DFT results

| Compound | Space group | Functional | Result |
|---|---|---|---|
| Cs3(CO3)Cl | R-3c | r2SCAN+rVV10 | mass density 4.00 g cm⁻³; decomposition energy ΔE_d (compound minus competing phases) 61 meV atom⁻¹; cohesive energy (E_coh) 4.47 eV/atom |
| FeSn2SbO8 | Immm | r2SCAN+U | mass density 6.48 g cm⁻³; decomposition energy ΔE_d (compound minus competing phases) 9 meV atom⁻¹ |